| crystal | symmetry | theory | remark | result |
|---|---|---|---|---|
| ZrPtGe | P6$_3$mc, hexagonal | PBEsol | - | unit cell volume (6 atoms) 105.1 Å³ |
| LiIBr₂ | P6₃/mmc, No. 194 | rev-vdW-DF2 | - | cell volume (Z = 2) 246.9 Å³; volume per atom 30.86 Å³ |
| AuIn$_4$P$_2$ | C2/m, monoclinic | HSE06 | doubtful: it relaxed to a cell whose proportions differ from the given one's by over 8% | unit-cell volume 354.4 Å³; number of atoms in the cell 14; volume per atom 25.32 Å³ |
| CO2 | C2/c | rVV10 | - | cell volume 182.0 Å³; number of formula units Z 4 |
| C$_7$H$_8$AuBrN$_2$ | P-1, triclinic | r2SCAN+rVV10 | - | unit cell volume 422.6 Å³; number of atoms in the cell 38 |
| MoTiN$_2$ | P4/mmm, tetragonal | r2SCAN | - | cell volume V (Z = 1) 39.29 Å³ |
| Mg4N2Te | Fd-3m | PBE | - | volume of the unit cell (56 atoms) 972.2 Å³ |
| LaNiCu$_2$ | R3m, rhombohedral | PBEsol | - | unit cell volume (hexagonal axes, 12 atoms) 209.0 Å³ |